DFT results

When Gd₇CoI₁₂ in P1, #1 (calculated at 600 K) is calculated with r2SCAN+rVV10, the frequency below which heat is carried in 100 nm grains (50%) is 22 cm-1 and the frequency below which heat is carried in 100 nm grains (90%) is 55 cm-1. We ran PET-OMat-S (machine-learned potential) on ReCr₅ in P-1, #2 and found that its bulk modulus is 236 GPa. When NiRhAl₂ in Pmma, #51 is calculated with r²SCAN, the unscreened plasma energy of free electrons is 5.00 eV, the least unscreened plasma energy over polarisations is 4.56 eV, the lowest plasmon is 20.29 eV, the plasmonic quality −ε1/ε2 at 633 nm is 0.40, the sunlight absorbed by an opaque piece is 40 % and the daylight through a 10 nm film is 40 %. When Cu₂HgPbS₃Se in P1, #1 (ordered, space group P1, 67% unlike pairs) is calculated with r²SCAN, the volume is 23.0 Å³ per atom. We ran r²SCAN on the (103) NaY₂S₃ surface in Immm, #71 and found that its surface energy is 0.60 J/m². We ran r²SCAN on the (110) RbP₃O₈ surface in Pc, #7 (remark: perhaps lowered by a distortion) and found that its surface energy is 0.45 J/m². When Ta₂CrIr in P4/mmm, #123 (pressure: 8 GPa) is calculated with GGA-PBEsol, the density of states within about 0.2 eV of the Fermi level is 0.645 states/eV per atom and the mean Fermi velocity is 4.012 10⁵ m/s. We ran r2SCAN+U on Ag₂FeF₆ in P4₂/mnm, #136 and found that its log moment slope with log volume is 0.01 and its hydrostatic bulk modulus is 83.1 GPa. When SrCoMoN3 in P-1 is calculated with r2SCAN+rVV10, the formation energy is -0.61 eV per atom. When Co2PdS4 in R3m (u: 10.0, j: 1.3, double counting: fixed, bands: pbesol, kelvin: 600) is calculated with PBEsol+DMFT at 600 K with U = 10 eV, J = 1.3 eV and a fixed double counting, paramagnetic, the paramagnet's gap by DMFT is 0.0 eV, the mass enhancement by DMFT is 1.77, the electronic heat capacity coefficient γ by DMFT, per formula unit is 14.3 mJ/(mol K²), the paramagnet's largest lasting local moment along one axis by DMFT is 0.94 μB and the largest instantaneous local moment along one axis by DMFT is 1.76 μB. When C16H12BrNO5S in P-1 is calculated with r2SCAN+rVV10, the distance to the next valence band is 0.06 eV. We ran r2SCAN+rVV10 on P4/mmm PdHg(101) on P63mc ZnO(11-20) (remark: this method failed a lab check: work of separation) and found that its work of separation is 1.08 J/m².